Computed values

| Formula | Symmetry | Functional | Volume of the unit cell (8 atoms) [Å³] | Volume per atom [Å³] |
|---|---|---|---|---|
| Al4As3P | P-43m | PET-OMat-S (machine-learned potential) | 182.7 | 22.84 |